{"compound": "MgPtIn", "space_group": "P-62m", "method": "r²SCAN", "R(450 nm) [%]": 62, "R(550 nm) [%]": 73, "R(633 nm) [%]": 75, "R(650 nm) [%]": 76}
{"compound": "Au3SnSb2", "space_group": "I4/mmm", "method": "r²SCAN", "R(450 nm) [%]": 82, "R(550 nm) [%]": 82, "R(633 nm) [%]": 82, "R(650 nm) [%]": 82}
{"compound": "CsRu2O8", "space_group": "#166", "method": "r²SCAN", "R(450 nm) [%]": 21, "R(550 nm) [%]": 17, "R(633 nm) [%]": 15, "R(650 nm) [%]": 15}
{"compound": "AgSn2GeAs4", "space_group": "#121", "method": "r2SCAN+rVV10", "R(450 nm) [%]": 38, "R(550 nm) [%]": 42, "R(633 nm) [%]": 39, "R(650 nm) [%]": 39}
{"compound": "La3Cu4Zn4", "space_group": "Immm", "method": "r²SCAN", "R(450 nm) [%]": 56, "R(550 nm) [%]": 61, "R(633 nm) [%]": 68, "R(650 nm) [%]": 70}
{"compound": "BaNiSn3", "space_group": "#31", "method": "r²SCAN", "R(450 nm) [%]": 54, "R(550 nm) [%]": 58, "R(633 nm) [%]": 61, "R(650 nm) [%]": 62}
{"compound": "NbGe2 (niobium digermanide)", "space_group": "#181", "method": "r²SCAN", "R(450 nm) [%]": 57, "R(550 nm) [%]": 58, "R(633 nm) [%]": 59, "R(650 nm) [%]": 58}
{"compound": "LaMg2Bi3", "space_group": "#26", "method": "r2SCAN+rVV10", "R(450 nm) [%]": 49, "R(550 nm) [%]": 50, "R(633 nm) [%]": 50, "R(650 nm) [%]": 50}
{"compound": "Y2Bi2O7", "space_group": "#227", "method": "r²SCAN", "R(450 nm) [%]": 17, "R(550 nm) [%]": 23, "R(633 nm) [%]": 18, "R(650 nm) [%]": 18}
{"compound": "FeNi4Ir", "space_group": "Cmmm", "method": "r²SCAN", "R(450 nm) [%]": 64, "R(550 nm) [%]": 66, "R(633 nm) [%]": 67, "R(650 nm) [%]": 68}
{"compound": "Ca2PdPt3Ga4", "space_group": "#115", "method": "r²SCAN", "R(450 nm) [%]": 57, "R(550 nm) [%]": 67, "R(633 nm) [%]": 70, "R(650 nm) [%]": 70}
{"compound": "Pd4Pt", "space_group": "#87", "method": "r²SCAN", "R(450 nm) [%]": 69, "R(550 nm) [%]": 72, "R(633 nm) [%]": 75, "R(650 nm) [%]": 76}
{"compound": "Pt3Ag", "space_group": "#65", "method": "r²SCAN", "R(450 nm) [%]": 64, "R(550 nm) [%]": 70, "R(633 nm) [%]": 73, "R(650 nm) [%]": 74}
{"compound": "TaAl3 (tantalum trialuminide)", "space_group": "#139", "method": "r²SCAN", "R(450 nm) [%]": 52, "R(550 nm) [%]": 50, "R(633 nm) [%]": 54, "R(650 nm) [%]": 56}
{"compound": "Mg2Ir3Al9", "space_group": "#63", "method": "r²SCAN", "R(450 nm) [%]": 44, "R(550 nm) [%]": 50, "R(633 nm) [%]": 52, "R(650 nm) [%]": 53}
{"compound": "Tb5Mg24", "space_group": "#217", "method": "r²SCAN", "R(450 nm) [%]": 70, "R(550 nm) [%]": 68, "R(633 nm) [%]": 74, "R(650 nm) [%]": 74}